Calculated properties

wurtzite cadmium(II) sulfide / PBEsol / lowest zone-center optical phonon frequency (negative if imaginary): 44.09 1/cm / average lattice thermal conductivity at 300 K: 14.05 W/mK / 300 K lattice thermal conductivity (LTC) transverse to the c axis: 13.85 W/mK / κph ∥ c at 300 K: 14.45 W/mK / orientation-averaged phonon thermal conductivity at 300 K for isotopically pure material: 14.80 W/mK [experimental value: thermal conductivity = 15.9 W/(m K) (287 K), thermal conductivity = 14 W/(m K) (greenockite, in the basal plane), thermal conductivity = 0.2 W/(cm K) (wurtzite, along c)]
Hf2NbCN2 [P3m1] / PBEsol / lowest zone-center optical phonon frequency (negative if imaginary): 105.4 1/cm